Compound, Symmetry, System, Theory, Remark, Result
C4CoY2, #72, -, r2SCAN, -, (ρλ)_max (worst transport axis) 46.2 ×10⁻¹⁶ Ω m²; spin polarisation of the current 47 %
GaHf4N2(130), #63, -, r2SCAN, "on (130), next to Ga and Hf", "EFS(H2 dissociation, adjacent fragments, r²SCAN) -1.86 eV"
CoNi3Sc4, #123, -, r2SCAN, -, enthalpy of formation -0.43 eV atom⁻¹
Co2ScSi4, #62, -, r2SCAN, -, electric field gradient (EFG) Vzz at scandium nuclei 2.26 ×10²¹ V/m²; Sc-site field-gradient asymmetry parameter 0.20; modulus of the scandium nuclear quadrupole coupling e²Qq/h 12.0 MHz; highest nuclear quadrupole resonance frequency of scandium 2.56 MHz
Ba2Ni2Ge, R-3m, "(0001) surface, ending in Ba over Ni", r2SCAN+rVV10, -, work function 2.89 eV
Hf3N6VZr2, #156, -, SOGGA11, -, volume 11.2 Å³/atom
C6H16O14, P-1, -1% biaxial strain in the (001) plane, rVV10, -, maximum first-shell bond length around hydrogen 1.016 Å
Fe2Li4O12TeW, #1, -, HSE06, -, calculated band gap with SOC 1.46 eV
AlHf3Pd4, #123, -, r2SCAN, -, electronic DOS at the Fermi energy 0.63 per eV per atom
ZrTaC, C2/m, -, r2SCAN, -, modulus of the tantalum nuclear quadrupole coupling e²Qq/h 587 MHz; highest nuclear quadrupole resonance frequency of tantalum 121 MHz; electric field gradient (EFG) Vzz at carbon nuclei 0.09 ×10²¹ V/m²; C-site field-gradient asymmetry parameter 0.97
F6Rb2U(021), #63, "F-terminated, with Rb and 3 F beneath, from the bulk band edges", HSE06, -, surface electron affinity (EA) 1.83 eV
Rh4Ti3Zn, #123, -, r2SCAN, -, (ρλ)_max (worst transport axis) 25.7 ×10⁻¹⁶ Ω m²
ordered Mg0.75Cd0.25Se, #215, -, r2SCAN+rVV10, -, bulk modulus K 51 GPa
amorphous Ta31Hf28Ti21Ge20 oxide, -, -, r2SCAN+rVV10, a learned potential made the glass, volumetric mass density 6.60 g/cm3
BiCa2IrN, #123, -, r2SCAN, -, (ρλ)_max (worst transport axis) 27.7 ×10⁻¹⁶ Ω m²
Gd2OS2, #14, -, r2SCAN, -, asymptotic Curie temperature -18 K
Br4K2Pb, #12, -, r2SCAN, -, enthalpy of formation -1.69 eV atom⁻¹
ZnAuF5, P-1, electrons, HSE06+SOC, -, "Seebeck coefficient (1e+18 cm⁻³ doping, 300 K) -675 uV/K; Seebeck coefficient (1e+19 cm⁻³ doping, 300 K) -477 uV/K; Seebeck coefficient (1e+20 cm⁻³ doping, 300 K) -282 uV/K; Seebeck coefficient (1e+21 cm⁻³ doping, 300 K) -114 uV/K"
Ba2SrCaCu, P4/mmm, -, PBEsol, -, DOS near EF (about ±0.2 eV) 0.926 states/eV per atom; isotropic shear modulus μ (Hill approximation) 9.03 GPa; Hill-averaged Young's modulus 22.90 GPa; single-crystal elastic constant C11 29.34 GPa; single-crystal elastic constant C12 7.45 GPa; single-crystal elastic constant C13 11.41 GPa
DyMnOs, #63, -, r2SCAN, 4f moments left out, net spin moment 0.00 Bohr magnetons per atom
In2N4ZnZr, #82, -, r2SCAN, -, volume 14.6 Å³/atom
CoO4Sr2, #139, -, r2SCAN+U, -, shear modulus G 64.9 GPa; Young's modulus E 165 GPa; Poisson ratio (ν) 0.27; crystal density 5.38 g/cm3; bulk modulus 118 GPa; universal anisotropy 0.08
LiMg3Rh2, #164, -, r2SCAN, -, wavelength of the reflectance dip 420 nm; minimum reflectance of the dip 48 %
Co2Mn3O24P6Sn, #1, -, r2SCAN+U, -, Bader partial charge averaged over Co sites 1.52 e; Bader partial charge averaged over Mn sites 2.04 e; Bader partial charge averaged over Sn sites 2.75 e; Bader partial charge averaged over P sites 3.90 e; Bader partial charge averaged over O sites -1.47 e